Computed values

| compound | symmetry | method | result |
|---|---|---|---|
| TiZrO4 | R-3m | rigid-ion Morse (force field) | volume of the unit cell (hexagonal axes) 378.8 Å³; number of formula units Z 6; volume per atom 10.52 Å³ |
| ordered Ga2SnTe0.5S0.5 | I-4 | HSEsol+SOC | cell volume (16 atoms) 425.7 Å³ |